Calculated properties

Q: What does r2SCAN give for Au2Ba2Zn3 (C2/m, no. 12)?
A: The formation energy is -0.4 eV/atom.